* AuBr$_{2}$Cl$_{2}$K (C2/c): r2SCAN+rVV10 electron effective mass along a direction 8° from [10$\bar{1}$] 2.8 m₀, electron effective mass along a direction 21° from [101] 8.6 m₀, electron effective mass along [010] 9.2 m₀
* AmC$_{2}$LiN$_{4}$ (P2$_{1}$/m): DFT-r2SCAN electron m* at 21° relative to the a axis 4.3 m₀, effective electron mass m*$_{e}$ (∥ [101]) 5.5 m₀, electron effective mass along [010] 15 m₀
* AcCd$_{2}$LiO$_{4}$ (Cmcm): DFT-r2SCAN c-axis electron effective mass 0.24 m₀, conduction-band effective mass along a 0.26 m₀, electron effective mass along [010] 0.35 m₀
* NpO$_{6}$PbPd (P$\bar{3}$1c): DFT-r2SCAN conduction-band effective mass parallel to the ab plane 2.8 m₀, c-axis electron effective mass 9.6 m₀